{"compound": "rhombohedral Ag1 Br2 Li1", "space_group": "R-3m", "method": "DFT (r2SCAN)", "cell volume (hexagonal axes) [Å³]": 272.0, "number of atoms in the cell": 12, "volume per atom [Å³]": 22.67}
{"compound": "tetragonal C1 Ge2 Si5", "space_group": "I-42m", "method": "AM05", "cell volume [Å³]": 282.6, "number of atoms in the cell": 16, "volume per atom [Å³]": 17.66}
{"compound": "orthorhombic Al1 In3 O4", "space_group": "Amm2", "method": "hybrid DFT (HSE06)", "cell volume [Å³]": 267.8, "number of formula units Z": 2}
{"compound": "rhombohedral Cs1 Pd3", "space_group": "R-3", "method": "DFT (r2SCAN)", "cell volume (hexagonal axes, 24 atoms) [Å³]": 675.4, "volume per atom [Å³]": 28.14}
{"compound": "ScTe", "space_group": "P63/mmc", "method": "DFT (r2SCAN)", "cell volume [Å³]": 204.0, "number of atoms in the cell": 8}
{"compound": "tetragonal Ag2 Au2 Sr1", "space_group": "I4/mmm", "method": "DFT (PBEsol)", "cell volume (10 atoms) [Å³]": 218.2}
{"compound": "LaYAuZn", "space_group": "P4mm", "method": "DFT (r2SCAN)", "cell volume [Å³]": 98.60, "number of formula units Z": 1, "volume per atom [Å³]": 24.65}
{"compound": "rhombohedral Hf18 Si17 Ti19", "space_group": "R3m", "method": "DFT (r2SCAN)", "cell volume (hexagonal axes, Z = 3) [Å³]": 2793}
{"compound": "tetragonal C2 Cr1 Mo1 V1 W1", "space_group": "P4mm", "method": "MACE-MPA-0 (machine-learned potential)", "cell volume [Å³]": 66.50, "number of formula units Z": 1}
{"compound": "monoclinic Br8 Na2 Sn3", "space_group": "C2/m", "method": "r2SCAN+rVV10", "cell volume [Å³]": 845.5, "number of atoms in the cell": 26, "volume per atom [Å³]": 32.52}
{"compound": "cubic N1 Zr4", "space_group": "Pm-3m", "method": "PET-OMat-S (machine-learned potential)", "cell volume [Å³]": 94.92, "number of formula units Z": 1}
{"compound": "Ta4Pt5Ge5", "space_group": "I-4", "method": "DFT (r2SCAN)", "cell volume (Z = 2) [Å³]": 539.6}
{"compound": "cubic Cs2 F6 Rb1 Sb1", "space_group": "Fm-3m", "method": "DFT (r2SCAN)", "cell volume [Å³]": 907.1, "number of atoms in the cell": 40}
{"compound": "Ge3C", "space_group": "P3m1", "method": "DFT (LDA)", "cell volume [Å³]": 132.9, "number of atoms in the cell": 8}
{"compound": "CuHg2GaTeS3", "space_group": "P1", "method": "HISS+SOC", "cell volume (8 atoms) [Å³]": 189.5}
{"compound": "orthorhombic Al3 As1 Sb2", "space_group": "Cmcm", "method": "MACE-MPA-0 (machine-learned potential)", "cell volume (24 atoms) [Å³]": 521.3, "volume per atom [Å³]": 21.72}
{"compound": "tetragonal Cu15 La16 Sb32 Ti1", "space_group": "I-42m", "method": "r2SCAN+rVV10", "cell volume [Å³]": 3192, "number of atoms in the cell": 128}
{"compound": "cubic Cr1 F6 Tl3", "space_group": "Fm-3m", "method": "r2SCAN+U", "cell volume (Z = 4) [Å³]": 728.0}
{"compound": "orthorhombic Ca2 Li1 Si3", "space_group": "Fmmm", "method": "DFT (r2SCAN)", "cell volume [Å³]": 1020, "number of formula units Z": 8, "volume per atom [Å³]": 21.24}
{"compound": "orthorhombic Al6 Co1 Ir2 Nb2 Ti1", "space_group": "Cmmm", "method": "DFT (r2SCAN)", "cell volume [Å³]": 349.9, "number of atoms in the cell": 24}
{"compound": "tetragonal Al2 Ga1 In1 N4", "space_group": "I-42m", "method": "DFT (r2SCAN)", "cell volume [Å³]": 188.9, "number of atoms in the cell": 16, "volume per atom [Å³]": 11.81}
{"compound": "tetragonal Mg1 S1 Se1 Zn1", "space_group": "P4/mmm", "method": "DFT (PBEsol)", "cell volume [Å³]": 71.78, "number of formula units Z": 1, "volume per atom [Å³]": 17.95}
{"compound": "SrFCl", "space_group": "P4/nmm", "method": "DFT (LDA)", "cell volume [Å³]": 110.4, "number of formula units Z": 2, "volume per atom [Å³]": 18.39}
{"compound": "rhombohedral Ru3 Te6 V1", "space_group": "R-3", "method": "PET-OMat-S (machine-learned potential)", "cell volume (hexagonal axes) [Å³]": 677.2, "number of atoms in the cell": 30, "volume per atom [Å³]": 22.57}
{"compound": "Ti6AlC4", "space_group": "Cmcm", "method": "DFT (r2SCAN)", "cell volume [Å³]": 531.5, "number of formula units Z": 4}
{"compound": "Cs2O", "space_group": "R-3m", "method": "PBE+D3", "remark": "doubtful: it relaxed to a cell whose proportions differ from the given one's by over 8%", "cell volume (hexagonal axes) [Å³]": 297.6, "number of atoms in the cell": 9}
{"compound": "tetragonal Mn1 Ni1 P2 Sr1", "space_group": "P4/nmm", "method": "DFT (r2SCAN)", "cell volume (Z = 2) [Å³]": 182.7, "volume per atom [Å³]": 18.27}
{"compound": "cubic O6 Sr2 Ta1 Tl1", "space_group": "Fm-3m", "method": "BEEF-vdW", "cell volume [Å³]": 598.8, "number of formula units Z": 4}
{"compound": "hexagonal Ba1 In2", "space_group": "P6_3/mmc", "method": "DFT (r2SCAN)", "cell volume (Z = 2) [Å³]": 198.8}
{"compound": "orthorhombic Bi2 Ca3 O1", "space_group": "Pbam", "method": "r2SCAN+rVV10", "cell volume (Z = 4) [Å³]": 634.1, "volume per atom [Å³]": 26.42}
{"compound": "tetragonal O6 S1 W1", "space_group": "P4/mmm", "method": "DFT (PBEsol)", "cell volume (Z = 1) [Å³]": 89.99}
{"compound": "cubic Ag1 Cl6 Cs1 In1 Rb1", "space_group": "F-43m", "method": "PET-MAD-S 1.6 (machine-learned potential)", "cell volume [Å³]": 1148, "number of formula units Z": 4}